First-principles data

| compound | symmetry | case | method | remark | result |
|---|---|---|---|---|---|
| orthorhombic SiTe | Cmc21 | free holes | HSE06+SOC | - | Seebeck coefficient at 600 K and a carrier concentration of 1e+18 cm⁻³ 675 uV/K; Seebeck coefficient at 600 K and a carrier concentration of 1e+19 cm⁻³ 478 uV/K; Seebeck coefficient at 600 K and a carrier concentration of 1e+20 cm⁻³ 287 uV/K; Seebeck coefficient at 600 K and a carrier concentration of 1e+21 cm⁻³ 120 uV/K |
| AgCd2GaSe4 | I-42m | Ag on Cd's site, in the growth that favours it most | r²SCAN+rVV10 with HSE06 band edges | - | defect formation energy of the 0 charge state for EF at the valence band edge 0.60 eV; defect formation energy of the -1 charge state for EF at the valence band edge 1.11 eV |
| orthorhombic Cu3SbSe3 | P212121 | - | a fit to the RPA's screening (on r²SCAN's bands) | - | screening wavenumber 1.25 Å⁻¹ |
| rhombohedral NaTlSn2F6 | R3 | - | r²SCAN+rVV10 | - | VB1–VB2 splitting 0.79 eV |
| SnTe (100)/GeSb2Te4 (0001), fit 2 | - | - | r²SCAN+rVV10 with HSE06 band edges | - | valence band lineup (SnTe measured from GeSb2Te4) 0.507 eV; conduction band lineup (SnTe measured from GeSb2Te4) 0.534 eV |
| orthorhombic Cs2RbBr3 | Immm | - | r²SCAN+rVV10 | - | m*h,b 2.4 m0; hole mass parallel to the c-axis 4.9 m0; hole mass along the a-axis 5.0 m0 |
| tetragonal Ti2Ir2BiSb | P-4m2 | in the Hf2Ir2BiSb lattice | hybrid DFT (HSE06) | - | lowest Γ-point phonon frequency excluding acoustic modes (imaginary reported as negative) 66.68 cm^-1 |
| tetragonal Sc4Pt3Al16 | P4/mmm | - | DFT (r2SCAN) | - | unscreened intraband plasma energy 3.14 eV; minimum Drude plasma frequency over polarization directions 2.19 eV; energy of the lowest plasmon mode 16.16 eV; solar energy absorption of an opaque layer 43 %; fraction of daylight transmitted by a 10-nm-thick film 18 %; width of the hyperbolic region 0.00 eV |
| Ti2CSe | P63/mmc | - | DFT (r2SCAN) | metallic, and in good metals electrons carry most of the heat | B/G 1.38; longitudinal sound velocity vL 7.66 km s⁻¹; speed of sound (transverse waves) 4.65 km s⁻¹; average acoustic velocity 5.14 km s⁻¹; TD 644 K; minimum lattice thermal conductivity κ_min 1.7 W/(m K) |
| Sr5As2P6 | C2/m | - | r²SCAN+rVV10 | - | vibrational Helmholtz energy A_vib at 50 K 35 meV per atom; vibrational Helmholtz energy A_vib at 100 K 31 meV per atom; vibrational Helmholtz energy A_vib at 200 K 13 meV per atom; vibrational Helmholtz energy A_vib at 298 K -16 meV per atom; vibrational Helmholtz energy A_vib at 600 K -145 meV per atom; vibrational Helmholtz energy A_vib at 1000 K -376 meV per atom |
| trigonal NaLiTa2S4 | P-3m1 | biaxial ε∥ = -1.5%, (0001) plane | DFT-PBEsol | - | lowest Γ-point phonon frequency excluding acoustic modes (imaginary reported as negative) 45.90 cm^-1 |
| tetragonal BaSr2Zn3 | P4/mmm | - | DFT (r2SCAN) | - | Drude plasma frequency 4.43 eV; rms Fermi velocity ⟨v_F²⟩^(1/2) 5.98 ×10⁵ m/s; ρ0λ product 16.0 ×10⁻¹⁶ Ω m²; smallest principal plasma frequency 4.00 eV; maximum plasma energy ħω_p 4.63 eV; product of bulk resistivity and mean free path (ρ0λ) along the optimal axis 14.3 ×10⁻¹⁶ Ω m² |